Formula; Symmetry; Case; Method; Remark; Result
ZrCs2Ge2O7; No. 15; -; r²SCAN; -; electron effective mass 0.59 m_e
ordered Cd0.75Hg0.25S; No. 25; -; HSE12s; -; calculated min. direct gap 1.707 eV
(110) Ti5Te4 surface; No. 87; -; r²SCAN; -; work function Φ 4.00 eV
(110) A15 AlMo3 surface; -; terminated by half a layer of Al, with Mo beneath; r²SCAN; -; E_surf 3.03 J/m²
RbK3Np2Te6; C2/m; -; r2SCAN+rVV10; -; "calculated direct band gap 0.52 eV; calculated band gap including spin-orbit coupling 0.37 eV"
barium lutetium tantalate; No. 225; neutral V(O), O-rich conditions; r²SCAN; -; defect formation energy 6.93 eV
Al4Pt13La6; No. 229; -; r²SCAN; -; bulk modulus 137 GPa
Ta2Ba4O9; No. 150; -; r²SCAN; -; "shear modulus G 35 GPa; Young modulus 92 GPa"
BiAlSiS; No. 156; -; r2SCAN+D3(BJ); -; calculated band gap 0.51 eV
RuAsP; No. 31; -; r²SCAN; -; "Fröhlich α (electrons) 0.334; Eb (electron polaron) 13 meV; polaron effective mass m*p (electron) 0.77 m_e; hole Fröhlich coupling constant 0.236; hole polaron binding energy 9.5 meV; hole-polaron mass m_pol 0.41 m_e"
In2TlRbCl4; No. 10; ε_biax = +3.6% in the (010) plane, all other strains zero; HSE06; -; calculated min. direct gap 3.141 eV
amorphous Sb9Te54Se37; -; -; r2SCAN+rVV10; "a learned potential made the glass; its conductivities tend to be high"; "minimum thermal conductivity at 300 K (Cahill-Pohl model) 0.23 W/m·K; high-temperature minimum thermal conductivity (Cahill model) 0.23 W/m·K; compressional wave velocity 2.11 km/s; shear-wave velocity VS 1.14 km/s"
NiV4GeC2; No. 187; -; r²SCAN; -; "main component Vzz of the EFG tensor at Ni -0.46 ×10²¹ V/m²; quadrupole asymmetry parameter for nickel 0.00; unsigned quadrupole coupling constant (QCC) of Ni 1.81 MHz; highest nuclear quadrupole resonance frequency of nickel 0.903 MHz; main component Vzz of the EFG tensor at Ge -19.2 ×10²¹ V/m²; quadrupole asymmetry parameter for germanium 0.00"
Al3FeSi2; No. 60; -; PBEsol; -; "shear modulus G 85 GPa; Young modulus 209 GPa"
CTe2; Pbcn; at 0.5 GPa; HSE06+D3(BJ); -; calculated band gap 0.63 eV
AlPoBr; P21/c; -; r2SCAN+rVV10; without LO-TO splitting; highest-frequency Γ mode without LO–TO splitting 395 cm-1